First-principles data

r2SCAN+rVV10 run on La3As2Se (space group Immm) finished: C11 = 129 GPa, C12 = 22.6 GPa, C13 = 69.8 GPa, C22 = 178 GPa, C23 = 22.5 GPa, C33 = 127 GPa
HSE06+D3 run on iron tin selenide FeSnSe3 (space group C222) finished: mean atomic volume = 26 Å³ per atom